DFT results

Crystal; Space group; Theory; Result
cubic ClCsO4; -; DFT-LDA; unit cell volume (24 atoms) 443.2 Å³
K2B4O7; P-1; HSE06+D3; "cell volume V 606.3 Å³; number of formula units Z 4"
Mn2TcO4; Imma; r2SCAN+U; volume of the unit cell (Z = 4) 336.0 Å³
BiPd2Te3; Cm, monoclinic; vdW-DF-cx; "unit-cell volume (Z = 2) 296.5 Å³; volume per atom 24.71 Å³"
C3H5N3O8; Cmc2_1, orthorhombic; PET-OMat-S+D3(BJ) (machine-learned potential); "cell volume V (Z = 4) 797.1 Å³; volume per atom 10.49 Å³"
Ge2LaNiSi; I4mm, tetragonal; r²SCAN; "unit cell volume (Z = 2) 181.5 Å³; volume per atom 18.15 Å³"
Hf2LaO6Rb; Amm2, orthorhombic; SevenNet-0 (machine-learned potential); conventional cell volume (20 atoms) 285.4 Å³
body-centered cubic lithium; -; WC; "unit cell volume 40.20 Å³; number of atoms in the cell 2; volume per atom 20.10 Å³"
C3Nb2Ru2; P-1, triclinic; r²SCAN; "unit cell volume (7 atoms) 83.36 Å³; volume per atom 11.91 Å³"
Cd3SSnTe3; P3m1, trigonal; GGA-PBEsol; "unit cell volume (Z = 1) 263.5 Å³; volume per atom 32.94 Å³"
AgHLa2O3; Immm, orthorhombic; GGA-PBEsol; unit cell volume (14 atoms) 198.0 Å³
rhombohedral germanium telluride; -; revTPSS; "cell volume V (hexagonal axes) 160.7 Å³; number of formula units Z 3"
SiSn4Te5; R3m, rhombohedral; r2SCAN+rVV10; "cell volume V (hexagonal axes) 913.2 Å³; number of formula units Z 3; volume per atom 30.44 Å³"
In2NP; R3m, rhombohedral; SevenNet-l3i5 (machine-learned potential); volume of the conventional unit cell (hexagonal axes, Z = 3) 246.5 Å³
chromium tetraboride; Immm, orthorhombic; HSE; "cell volume V 72.34 Å³; number of formula units Z 2"
MnO14TiV4; R-3, rhombohedral; r2SCAN+U; "unit cell volume (hexagonal axes) 3485 Å³; number of formula units Z 12; volume per atom 14.52 Å³"
Th2FeN3; Immm; GGA-PBEsol; "unit cell volume 164.6 Å³; number of formula units Z 2"
Cr2P4TaW; Amm2, orthorhombic; PET-OMat-S (machine-learned potential); unit-cell volume (16 atoms) 221.0 Å³
NaCl-type neodymium monoselenide; -; r²SCAN; "cell volume 217.7 Å³; number of atoms in the cell 8"
TeZr2; Cmcm, orthorhombic; PET-OMat-S (machine-learned potential); unit cell volume (12 atoms) 268.4 Å³
BiFe2GdO6; Pmn2_1, orthorhombic; r²SCAN; "conventional cell volume 234.4 Å³; number of atoms in the cell 20"
MgTi3; Pm-3m, cubic; r2SCAN+rVV10; "cell volume 71.09 Å³; number of formula units Z 1; volume per atom 17.77 Å³"
Ba3HfO9Zr2; Cmmm, orthorhombic; SevenNet-0 (machine-learned potential); "cell volume 456.3 Å³; number of atoms in the cell 30"
AsInSr; P3m1, trigonal; GGA-PBE; "cell volume 93.14 Å³; number of formula units Z 1"